Calculated properties

Task: estimate the DFT (r2SCAN) result for CsAu2Sb in Fd-3m.
Answer: density 5.18 g/cm³, energy above competing phases 213 meV/atom and cohesive energy 2.75 eV/atom

Q: What does PBE+D4 give for a freestanding sheet of Bi$_{3}$SbTe$_{6}$ in Cm, no. 8 (2-layer slab)?
A: The cleavage energy is 0.46 J/m2.

Task: estimate the DFT (PBEsol) result for BPSe$_{4}$ in I$\bar{4}$, no. 82.
Answer: elastic constant C13 28.08 GPa, elastic constant C33 50.83 GPa, elastic constant C44 33.34 GPa, Poisson's ratio (Hill average) 0.225, longitudinal speed of sound in a polycrystal 3.582 km/s and transverse speed of sound in a polycrystal 2.134 km/s

Task: estimate the DFT (r2SCAN) result for CeCoSi in Pnma, no. 62.
Answer: net magnetic moment 0.27 μB/atom